Simulation summary

- LaZnC [C2/m]: DFT (r2SCAN) enthalpy of formation -0.34 eV per atom
- K2MgZrSe4 [P2/m]: r2SCAN+rVV10 enthalpy of formation -1.56 eV per atom
- HgP2 [I4122]: DFT (PBEsol) enthalpy of formation 0.01 eV per atom
- Rb2NdErTe4 [P2/m]: r2SCAN+rVV10 enthalpy of formation -1.65 eV per atom